DFT results

Q: What does r2SCAN with HSE06 band edges give for ZnSe (001) covered by TaIr (remark: this method failed its lab check)?
A: The Schottky barrier to the conduction band is 1.48 eV and the Schottky barrier to the valence band is 0.81 eV.

Task: estimate the r2SCAN+rVV10 with HSE06 band edges result for a substitutional La impurity at the Sr site (La_Sr) in SrBi₂O₄ (strontium bismuth oxide) (space group #12) (optimal growth conditions for forming the defect) (remark: further charges may be stable).
Answer: midgap formation energy -0.47 eV